First-principles data

formula & symmetry & case & functional & E$_{ads}$(O) from RPBE [eV] & CO adsorption energy (RPBE) [eV] & ΔE_O* − ΔE_CO* from RPBE [eV] \\
\hline
BaPd$_{6}$Ga$_{4}$ & P$\bar{6}$m2, hexagonal & (20$\bar{2}$1) facet & RPBE & -0.04 & -1.15 & 1.112 \\